DFT results

When trigonal Mg₂ZnN₂ (P-3m1) is calculated with r2SCANh, the net magnetic moment per f.u. is 0.00 μ_B.

When hexagonal caesium arsenide (P6₃cm) is calculated with r2SCAN+rVV10, the total spin moment per formula unit is 0.00 μB.

We ran PBEsol on cubic WRu₂Zn (Fm-3m) and found that its magnetic moment is 0.00 μB per formula unit.

We ran PBEsol on Fe3Pt2Ni5 (P4/mmm) (remark: another spin order may be lower) and found that its magnetic moment per formula unit is 11.44 μB.

We ran r2SCAN on hexagonal K₃FeNi₂F₉ (P6₃/mmc) and found that its net moment per formula unit is 0.00 μB.

We ran PBE on orthorhombic Fe₂PdZn (Pmm2) and found that its total spin moment is 0.00 μB per formula unit.

We ran r2SCAN+U on tetragonal KMoO(PO₄)Cl (P4/nmm) and found that its net moment is 0.00 μB/formula unit.

When cubic Mg₂PtSi (Fm-3m) is calculated with r2SCAN, the total magnetic moment per formula unit is 0.00 μB.

We ran revTPSS on cubic MnAu₃ (Pm-3m) (remark: not the ground state) and found that its magnetic moment per formula unit is 4.47 μB.

When hexagonal MoVTe₄ (P-6m2) is calculated with PBE, the total spin moment is 0.95 μB per formula unit.

When YTiRh (P4/nmm) is calculated with r2SCAN, the total magnetic moment is 0.00 μB per formula unit.

We ran r2SCAN on rhombohedral Sc₂CoZn₁₆ (R3m) and found that its total spin moment is 0.00 μB/formula unit.

We ran r2SCAN on TiBiO3 (Pm-3m) and found that its total spin moment is 0.26 μB/formula unit.

When rhombohedral Bi₂FeAlO₆ (R-3) is calculated with HSE06 (remark: another spin order may be lower), the net magnetic moment is 5.0 μB per formula unit.

We ran PBEsol on Heusler Ni2MnSb (Fm-3m) and found that its magnetic moment is 3.87 μB per formula unit.

When MgIn2 (I4/mmm) is calculated with PBEsol, the net magnetic moment is 0.00 μB per formula unit.

When SnTaS3 (P1) is calculated with r2SCAN+rVV10, the magnetic moment is 0.00 μB per formula unit.

When cubic MoCrMn₄ (F-43m) is calculated with r2SCAN, the magnetic moment per formula unit is 0.00 μB.

We ran r2SCAN on triclinic AgGaSi₃H₂Cl₃ (P-1) and found that its net magnetic moment per f.u. is 0.00 μ_B.

When Ni2SeS (P-6m2) is calculated with r2SCAN+rVV10, the net magnetic moment is 0.00 μB/formula unit.

We ran LDA on tetragonal Mn₂CoInN (P4/mmm) (remark: other calculations of this phase find no net moment) and found that its net moment per formula unit is 2.63 μB.

We ran r2SCAN on SrScSn (I4/mmm) and found that its net moment per formula unit is 0.00 μB.

We ran r2SCAN+U on monoclinic Ba₇MnFe₆F₃₄ (C2/m) and found that its net magnetic moment per f.u. is 5.00 μ_B.

We ran TASK on monoclinic Fe₂As₂O₇ (P2₁/c) (remark: another spin order may be lower) and found that its total spin moment is 8.03 μB/formula unit.

We ran r2SCAN+rVV10 on rhombohedral Lu₂In₃P₅ (R-3m) and found that its total magnetic moment per formula unit is 0.00 μB.

We ran r2SCAN+U on tetragonal CsV₂O₅ (P4/nmm) and found that its magnetic moment per formula unit is 0.00 μB.

We ran PBE on tetragonal Li₂NiFeO₄ (I-4m2) (remark: other calculations of this phase find no net moment) and found that its net magnetic moment is 3.56 μB per formula unit.

When rhombohedral potassium hexafluoroosmate(V) (R-3) is calculated with vdW-DF-cx (remark: other calculations of this phase find no net moment), the total spin moment per formula unit is 3.00 μB.

When trigonal strontium zinc tantalate (P-3m1) is calculated with HSE06, the total magnetic moment is 0.00 μB/formula unit.

We ran r2SCAN on tetragonal LaThGeAs (P4/mmm) and found that its total spin moment per formula unit is 0.00 μB.

When Y2S3 (Pnma) is calculated with r2SCAN, the total spin moment is 0.00 μB per formula unit.

When rhombohedral Be₂Ti₂ON₂ (R-3m) is calculated with r2SCAN+rVV10, the net magnetic moment is 0.00 μB/formula unit.